Calculated properties

compound, symmetry, functional, screening parameter [Å⁻¹]
CaO3Sn, "Pnma, orthorhombic", a fit to the RPA's screening (on r²SCAN's bands), 1.44